Calculated properties

Calculations on Mn3Al2B2 [Cmmm] with r2SCAN meta-GGA yield a density of 5.22 g/cm³, an energy above competing phases of 33 meV/atom, a cohesive energy of 4.53 eV/atom and a states at Fermi level of 0.38 per eV per atom.
Calculations on Tl2NbO3F [I4mm] with HSE06+BSE yield a binding energy of the lowest direct exciton of 0.422 eV, an energy of the lowest bright exciton of 3.454 eV and a refractive index at 589 nm with excitons of 2.416.
Calculations on HgFe2O4 [Fd-3m] with r2SCAN+U yield a volume of 12 Å³ per atom.
With r2SCAN meta-GGA, we obtain for Sc3ZrN4 [Cmmm] a phonon energy below which half of the resistivity at 77 K lies of 25 meV.
Calculations on C7H8BNO2 [P2_12_12_1] with r2SCAN+rVV10 yield an energy above hull of 246 meV/atom, a cohesive energy of 5.05 eV/atom and a density of 1.47 g/cm³.
With r2SCAN meta-GGA, we obtain for Y3Co4Ga2 [C2/m] a theoretical band gap of 0.0 eV.
With r2SCAN+rVV10 with HSE06 band edges, we obtain for C2/c CaGa4O7(20-1) on Fm-3m Mg2Ge(111) a valence offset (film less substrate) of -3.91 eV and a conduction offset (film less substrate) of 0.15 eV.
With r2SCAN+rVV10, we obtain for P(010)/NdRhO3(100) a work of separation of 1.09 J/m², a shortest distance across of 1.54 Å and an interface dipole of 0.30 eV.
With r2SCAN+rVV10 shifted to the HSE06 gap, we obtain for Na2CeN2 [P-3m1] an onset of direct absorption at 1 per μm of 2.87 eV, a theoretical onset above band gap of 0.06 eV, an onset of direct absorption at 10 per μm of 2.98 eV, a direct absorption at 589 nm of 0.00 per μm and an efficiency of an ideal solar cell 0.5 μm thick by direct absorption of 6.0 %.
With r2SCAN meta-GGA, we obtain for RuTaO4 [I4_1md] a states at the Fermi level per eV per atom of its element (Ru 4d) of 0.37, a states at the Fermi level per eV per atom of its element (Ta 5d) of 0.020 and a states at the Fermi level per eV per atom of its element (O 2p) of 0.025.
Calculations on Sc-site Zr (Zr(Sc)) in orthorhombic LaScO3 (growth conditions most conducive to defect formation) with r2SCAN with HSE06 band edges (remark: further charges may be stable) yield a formation energy with Fermi level at valence band top (charge +1) of -4.38 eV, a formation energy with Fermi level at valence band top (charge 0) of 0.79 eV and a formation energy with Fermi level at valence band top (charge -1) of 7.47 eV.
With HSE06 hybrid DFT, we obtain for Ba5As2OSe [P4/mmm] (on the lattice of Ba5Sb2OSe) an elastic constant C33 of 49.37 GPa, an elastic constant C44 of 19.78 GPa, a Poisson's ratio (Hill average) of 0.215, a longitudinal speed of sound in a polycrystal of 3.433 km/s, a transverse speed of sound in a polycrystal of 2.069 km/s and an elastic Debye temperature of 204.2 K.
With r2SCAN+rVV10, we obtain for amorphous Si55Al36Zr9 oxide (remark: a learned potential made the glass) a density of 2.68 g/cm³.
With r2SCAN meta-GGA, we obtain for TaFe4Cu [F-43m] an absorption of a small sphere in water (400 to 700 nm) of 13 μm²/μm³ and an absorption of a small sphere in water (700 to 1350 nm) of 3.8 μm²/μm³.
With r2SCAN+rVV10 shifted to the HSE06 gap, we obtain for Y2SnTe4 [C2/m] a refractive index at long wavelengths of 3.26, an electronic permittivity of 10.6, a refractive index at 589 nm of 4.34, a birefringence at long wavelengths of 0.191, a birefringence at 589 nm of 0.764 and an onset of direct absorption at 1 per μm of 1.47 eV.
With r2SCAN meta-GGA, we obtain for La2Au4ZnAl3 [P-4m2] a plasma frequency of 4.16 eV, a rms Fermi velocity of 4.75 ×10⁵ m/s, a resistivity times mean free path of 14.6 ×10⁻¹⁶ Ω m², a lowest plasma frequency of 2.47 eV, a highest plasma frequency of 4.79 eV and a resistivity times mean free path along best axis of 11.2 ×10⁻¹⁶ Ω m².